DFT results

FeNi2Pt (P4/mmm), transition: Curie by PBE linear response, mean field → mean-field Curie temperature by linear response 643 K
Mn2Ni6H (Fm-3m), transition: Curie by r²SCAN linear response, mean field → mean-field Curie temperature by linear response 1643 K
hcp Co (P63/mmc), transition: Curie by PBE linear response, mean field → mean-field Curie temperature by linear response 1899 K